DFT results

formula & space group & method & result \\
\hline
CrOBr & Pmmn & r²SCAN with spin–orbit coupling & orbital moment of Cr for a-axis magnetisation -0.014 μB \\
NiCu$_{3}$Se$_{4}$ & I$\bar{4}$2m & r²SCAN with spin–orbit coupling & local orbital moment on Ni for spin quantisation along the c axis 0.074 μB; Ni orbital moment for magnetization along [1 $\bar{1}$ 0] 0.077 μB \\